First-principles data

Compound  Symmetry  Method  S_undoped(900 K) [uV/K]
triclinic SnAu2BaSeS3  P1  HSE06 + SOC  5